With DFT (r2SCAN), we obtain for Gd6WO12 [R-3] a Cv (T = 50 K) of 76 J/(mol K), a Cv (T = 100 K) of 179 J/(mol K), a Cv (T = 200 K) of 315 J/(mol K), a Cv (T = 298 K) of 382 J/(mol K), a Cv (T = 600 K) of 446 J/(mol K) and a Cv (T = 1000 K) of 464 J/(mol K).